Calculated properties

## Pt₂Ge₃ (Pnma, orthorhombic)
r2SCAN + spin-orbit coupling results
remark: The undoped crystal's own electrons and holes change the coefficient by 10 μV/K or more up to 10²¹ per cm³ at 300 K, up to 10²¹ at 600 K and up to 10²¹ at 900 K, and the second set's often at heavier doping and lower temperature too. Those values, of which some even have their sign reversed, hang on the overlap, and on giving electrons and holes the same relaxation time
intrinsic electrical conductivity in the a direction divided by the relaxation time at 300 K: 61 ×10¹⁸ per Ω m s
intrinsic electrical conductivity in the a direction divided by the relaxation time at 600 K: 63 ×10¹⁸ per Ω m s
intrinsic electrical conductivity in the a direction divided by the relaxation time at 900 K: 65 ×10¹⁸ per Ω m s
b-axis electrical conductivity per relaxation time σ/τ of the undoped material at 300 K: 450 ×10¹⁸ per Ω m s
b-axis electrical conductivity per relaxation time σ/τ of the undoped material at 600 K: 460 ×10¹⁸ per Ω m s
b-axis electrical conductivity per relaxation time σ/τ of the undoped material at 900 K: 460 ×10¹⁸ per Ω m s

## KLiZn₂Br₆ (C2/c, monoclinic)
r2SCAN+rVV10 results
effective mass of holes at 17° to the a-axis: 2.7 m_e
m_h* (17° from c*): 7.0 m_e
hole effective mass along [010]: 31 m_e